At the r²SCAN+rVV10 shifted to the HSE06 gap level, AgOF2 (C2) shows a theoretical absorption onset energy minus bandgap of 0.03 eV, an optical absorption edge at 10 μm⁻¹ (direct transitions only) of 2.62 eV, a direct absorption coefficient at 589 nm of 0.00 per μm and an ideal solar cell efficiency for a 0.5 μm thick absorber with direct absorption only of 11.6 %.
According to r²SCAN, Sc3Al2Ge4 (scandium aluminum germanide) (C2/m, monoclinic) has a real dielectric function ε1(633 nm) of 6.5 and an optical dielectric constant (imaginary part, 633 nm) of 25.
At the r²SCAN+rVV10 level, C4H6MnN6O3 (P21/c, monoclinic) shows a closest O–H contact distance of 0.97 Å, a closest C–N contact distance of 1.17 Å and a closest Mn–N contact distance of 2.13 Å.
According to r²SCAN+U, Ga2CrVO6 (gallium chromium vanadium oxide) (R3, rhombohedral) (at 600 K) has a force from third-order IFCs as % of that from second-order IFCs at classical thermal displacements of 19, a 100 × τ_4ph⁻¹/τ_total⁻¹ for heat-carrying modes of 11 and a tunnelling contribution as a percentage of thermal conductivity of 17.
At the r²SCAN level, NiIr3Si3As (R3, rhombohedral) (no spin) shows a mean atomic volume of 13.6 Å³/atom.
According to r²SCAN+rVV10, CuV2F12 (P-1) has a phonon free energy Fph(50 K) of 60 meV atom⁻¹, a phonon free energy Fph(100 K) of 58 meV atom⁻¹, a phonon free energy Fph(200 K) of 46 meV atom⁻¹, a phonon free energy Fph(298 K) of 26 meV atom⁻¹, a phonon free energy Fph(600 K) of -73 meV atom⁻¹ and a phonon free energy Fph(1000 K) of -260 meV atom⁻¹.
According to r²SCAN with HSE06's shift, amorphous Ge49Se29Te17S5 (remark: a learned potential made the glass) has an index of refraction at 1550 nm of 4.082.
According to DFT-LDA, the (210) surface plane of B2 osmium monosilicide has a surface formation energy of 2.55 J m-2.